DFT results

crystal & space group & functional & result \\
\hline
InMoO6 & C2/m & r2SCAN+rVV10 & conventional cell volume 956.2 Å³; number of atoms in the cell 64 \\
monoclinic In$_3$GaAs$_3$Bi & Cm, No. 8 & PET-MAD-S 1.6+D3(BJ) (machine-learned potential) & conventional cell volume 460.5 Å³; number of formula units Z 2 \\
monoclinic Ba$_3$GaBi & C2/m, No. 12 & r2SCAN+rVV10 & unit cell volume 836.4 Å³; number of atoms in the cell 20; volume per atom 41.82 Å³ \\
ZrOS & P213 & MACE-MPA-0 (machine-learned potential) & unit cell volume 187.8 Å³; number of atoms in the cell 12; volume per atom 15.65 Å³ \\
monoclinic Al$_6$P$_2$As$_3$Sb & Cm, No. 8 & r2SCAN & cell volume (Z = 2) 553.0 Å³ \\
alpha-Ta5Si3 & I4/mcm & PBE+D3 & conventional cell volume 498.2 Å³; number of atoms in the cell 32; volume per atom 15.57 Å³ \\
monoclinic Nb$_4$TaC$_2$N$_3$ & Pm, No. 6 & PBE & cell volume (10 atoms) 111.2 Å³; volume per atom 11.12 Å³ \\
orthorhombic ordered Ge$_{0.5}$Sn$_{0.5}$O$_2$ & Cmmm, No. 65 & rigid-ion Morse (force field) & unit cell volume 127.6 Å³; number of atoms in the cell 12 \\